{"compound": "ZrSn2C3 (zirconium tin carbide)", "space_group": "Imm2, #44", "method": "HSE06 hybrid DFT", "calculated band gap [eV]": 1.86}
{"compound": "CaBi3 intermetallic", "space_group": "P-1, #2", "method": "r2SCAN+rVV10", "resistivity times mean free path along worst axis [×10⁻¹⁶ Ω m²]": 73.4}
{"compound": "Sc4PtAu3 intermetallic", "space_group": "Pmmm, #47", "system": "point defect Au_{Sc}^0 (next to 4 Au, 4 Pt and 6 Sc), 32-atom cell, from the pure elements", "method": "HSE06 hybrid DFT", "remark": "doubtful: it includes the strain energy of another functional's geometry", "formation energy [eV]": 0.32}
{"compound": "TaVCrRu intermetallic", "space_group": "P4mm, #99", "method": "r2SCAN meta-GGA", "shear modulus [GPa]": 108, "Young's modulus [GPa]": 285, "Poisson ratio": 0.31, "density [g/cm³]": 11.4, "hydrostatic bulk modulus [GPa]": 254, "universal anisotropy index": 0.61}
{"compound": "chalcopyrite zinc silicon nitride", "method": "HSE06 hybrid DFT", "calculated band gap [eV]": 4.58}
{"compound": "FeCo2CuN (iron cobalt copper nitride)", "space_group": "P4/mmm, #123", "method": "r2SCAN meta-GGA", "mean Bader charge (Fe) [e]": 0.74, "mean Bader charge (Co) [e]": 0.45, "mean Bader charge (Cu) [e]": -0.19, "mean Bader charge (N) [e]": -1.44}
{"compound": "Mg4Ag5Sn intermetallic", "space_group": "P4/mmm, #123", "method": "r2SCAN meta-GGA", "unscreened plasma energy of free electrons [eV]": 6.45, "least unscreened plasma energy over polarisations [eV]": 4.96, "lowest plasmon [eV]": 9.08, "plasmonic quality −ε1/ε2 at 633 nm": 0.90, "sunlight absorbed by an opaque piece [%]": 21, "daylight through a 10 nm film [%]": 19}
{"compound": "Zr2Pt2Ge (zirconium platinum germanide)", "space_group": "P4/mbm, #127", "method": "r2SCAN meta-GGA", "electrons per atom (filled shells, Ge 4p)": 2.9, "band centre from the Fermi level (filled shells, Ge 4p) [eV]": -3.37}
{"compound": "MgCu3 intermetallic", "space_group": "Pm-3m, #221", "method": "r2SCAN meta-GGA", "root-mean-square Fermi velocity [10⁵ m/s]": 11.23, "plasma frequency along a [eV]": 8.75, "plasma frequency along b [eV]": 8.75, "plasma frequency along c [eV]": 8.75}
{"compound": "Sc3CuO (scandium copper oxide)", "space_group": "Cmcm, #63", "system": "at 6 GPa", "method": "SOGGA", "density of states within about 0.2 eV of the Fermi level [states/eV per atom]": 0.851}
{"compound": "CdGaF5·7H2O", "space_group": "P-1, #2", "method": "r2SCAN+rVV10", "electron mass (at 19° from the normal to the ab plane) [m_e]": 0.51, "electron mass (at 17° from [11−1]) [m_e]": 0.52, "electron mass (at 16° from [1−10]) [m_e]": 0.53}
{"compound": "melt-quenched amorphous Hf0.52Ta0.48O2.24", "method": "r2SCAN+rVV10", "remark": "a learned potential made the glass", "harmonic heat capacity (500 K) [J/(g K)]": 0.332, "harmonic heat capacity (600 K) [J/(g K)]": 0.343}
{"compound": "Zn0.3125Cd0.25Mg0.4375S/ZnxCd1−xS (x = 0.625) interface (substrate: Zn0.3125Mg0.6875S(001))", "method": "HSE06 + spin-orbit coupling", "electron barrier from the first layer into the second [eV]": -0.242, "hole barrier from the first layer into the second [eV]": -0.389, "calculated first layer's gap [eV]": 3.363, "calculated second layer's gap [eV]": 2.732}
{"compound": "Nb7Re intermetallic", "space_group": "I4/mmm, #139", "method": "r2SCAN meta-GGA", "formation energy [eV per atom]": -0.12}
{"compound": "InGeO3", "space_group": "P-31m, #162", "system": "point defect V_{O}", "method": "r2SCAN with HSE06 band edges", "emission width at 300 K (electron capture at charge +1) [eV]": 0.54}
{"compound": "MgMnWO6 (magnesium manganese tungsten oxide)", "space_group": "P42nm, #102", "method": "r2SCAN+U shifted to the HSE06 gap", "calculated onset above band gap [eV]": 0.71, "onset of direct absorption at 10 per μm [eV]": 3.53, "direct absorption at 589 nm [per μm]": 0.00, "efficiency of an ideal solar cell 0.5 μm thick by direct absorption [%]": 4.2}
{"compound": "RbTlBa2Cl6 (rubidium thallium barium chloride)", "space_group": "R3, #146", "method": "mTASK", "mean electron effective mass [electron masses]": 1.88}
{"compound": "chromium silicon telluride", "space_group": "R-3, #148", "method": "r2SCAN + spin-orbit coupling", "orbital moments (spins along c, Si) [μB]": 0.003, "orbital moments (spins along a, Cr) [μB]": 0.029, "orbital moments (spins along a, Si) [μB]": 0.000}
{"compound": "Zr3AgC (zirconium silver carbide)", "space_group": "Cmcm, #63", "method": "r2SCAN meta-GGA", "resistivity times mean free path along worst axis [×10⁻¹⁶ Ω m²]": 23.1}
{"compound": "Fe2Sr3O5F2", "space_group": "I4/mmm, #139", "method": "r2SCAN+U", "formation energy [eV per atom]": -2.86}
{"compound": "K2Fe2SeS3", "space_group": "P1", "method": "r2SCAN+rVV10", "energy above hull [meV/atom]": 1, "cohesive energy [eV/atom]": 3.95, "density [g/cm³]": 3.04}
{"compound": "C14H15NO4", "space_group": "P-1, #2", "method": "r2SCAN+rVV10", "energy above hull [meV/atom]": 153, "cohesive energy [eV/atom]": 4.99, "density [g/cm³]": 1.53}
{"compound": "bulk Janus 2H-molybdenum sulfide selenide", "system": "point defect F_{S}", "method": "r2SCAN+rVV10 with HSE06 band edges", "transition level above valence band (+1/0) [eV]": 0.65, "transition level below conduction band (+1/0) [eV]": 0.71}
{"compound": "Mn2VAl intermetallic", "space_group": "Fm-3m, #225", "method": "r2SCAN meta-GGA", "electrons per atom (filled shells, Mn 3d)": 5.7, "band centre from the Fermi level (filled shells, Mn 3d) [eV]": -2.73, "electrons per atom (filled shells, V 3d)": 3.9, "band centre from the Fermi level (filled shells, V 3d) [eV]": -2.00, "electrons per atom (filled shells, Al 3p)": 2.8, "band centre from the Fermi level (filled shells, Al 3p) [eV]": -3.18}